Calculated properties

formula & space group & theory & result \\
\hline
Ge$_3$Si$_5$ & #160 & PET-OMAD-S (machine-learned potential) & cell volume (hexagonal axes) 501.8 Å³; number of formula units Z 3; volume per atom 20.91 Å³ \\
SnCdO$_3$ & #12 & PBE & volume of the conventional unit cell 281.8 Å³; number of atoms in the cell 20 \\
Ba$_2$B$_2$O$_5$ & #2 & PBEsol & volume of the conventional unit cell 281.2 Å³; number of atoms in the cell 18 \\
CuBi$_2$CsS$_4$ & #36 & PBE & cell volume 882.2 Å³; number of atoms in the cell 32 \\
hexagonal TcBaO$_3$ & - & r2SCAN & cell volume (30 atoms) 406.8 Å³ \\
OsK$_3$Rb$_2$O$_6$ & #12 & r2SCAN & unit-cell volume 426.2 Å³; number of atoms in the cell 24; volume per atom 17.76 Å³ \\
TaScBa$_2$O$_6$ & #25 & PBEsol & cell volume (10 atoms) 138.2 Å³ \\
AuNi$_2$Fe & #166 & r2SCAN & unit-cell volume (hexagonal axes, 12 atoms) 156.7 Å³ \\
Zn$_4$AuPd$_3$ & #123 & r2SCAN & volume of the conventional unit cell (Z = 1) 114.9 Å³ \\
In$_5$P$_2$As$_3$ & #119 & PBEsol & unit cell volume 540.9 Å³; number of formula units Z 2 \\
Heusler TaRu2Al & Fm-3m & PBEsol & unit-cell volume 229.4 Å³; number of atoms in the cell 16; volume per atom 14.33 Å³ \\
Ni$_8$Ge$_2$P & #71 & r2SCAN & volume of the conventional unit cell (Z = 2) 247.7 Å³ \\
Sb$_3$Al$_3$PAs$_5$ & #156 & LDA & unit cell volume (Z = 1) 321.0 Å³; volume per atom 26.75 Å³ \\
W3MoS4Se4 & Pm & rev-vdW-DF2 & volume of the unit cell 231.2 Å³; number of formula units Z 1; volume per atom 19.26 Å³ \\
ZnIr$_2$Hf & #225 & HSE06 & unit-cell volume 246.4 Å³; number of atoms in the cell 16; volume per atom 15.40 Å³ \\
Sr2RhAu & P21/m & r2SCAN & conventional cell volume (8 atoms) 219.2 Å³ \\
TiBr4 & Pa-3 & r2SCAN & unit cell volume (Z = 8) 1515 Å³ \\
AuRh$_2$La$_2$ & #127 & r2SCAN & unit-cell volume 222.6 Å³; number of formula units Z 2 \\
FeTl$_2$F$_5$ & #123 & r2SCAN & volume of the conventional unit cell (8 atoms) 151.8 Å³ \\
IrCu2 & C2/m & MS1 & volume of the unit cell 147.1 Å³; number of atoms in the cell 12 \\
In$_3$MgLa$_2$Sr$_2$ & #160 & PET-MAD-S 1.6 (machine-learned potential) & cell volume V (hexagonal axes, Z = 3) 769.3 Å³; volume per atom 32.05 Å³ \\
Nb$_2$MnO$_6$ & #136 & CHGNet 0.3.0 (machine-learned potential) & cell volume V 221.5 Å³; number of formula units Z 2; volume per atom 12.31 Å³ \\
AlIn3O4 & Amm2 & HSE06 & unit cell volume 267.3 Å³; number of formula units Z 2; volume per atom 16.71 Å³ \\
MoO$_3$ & #63 & LDA & volume of the conventional unit cell (Z = 4) 189.3 Å³ \\
NbInO$_4$ & #14 & PET-OMat-S (machine-learned potential) & cell volume V 141.8 Å³; number of formula units Z 2 \\
Ni$_3$PtSi$_4$ & #146 & PBEsol & unit cell volume (hexagonal axes, Z = 3) 289.9 Å³ \\
Pt2CuIn & P4/mmm & HSE06 & unit cell volume (Z = 1) 61.88 Å³ \\
Ni$_2$CoFe & #12 & LDA & unit cell volume (8 atoms) 81.46 Å³ \\
In$_3$ZnSc$_3$Si$_2$ & #189 & r2SCAN+D3(BJ)-ATM+SOC & unit cell volume (9 atoms) 174.4 Å³; volume per atom 19.38 Å³ \\
GaAs & #194 & N12 & unit cell volume 73.10 Å³; number of atoms in the cell 4 \\
EuPO$_4$ & #14 & revPBE+D3 & unit cell volume (Z = 4) 290.6 Å³ \\
ZnLi$_2$GeSe$_4$ & #82 & HSEsol & cell volume V (16 atoms) 364.3 Å³ \\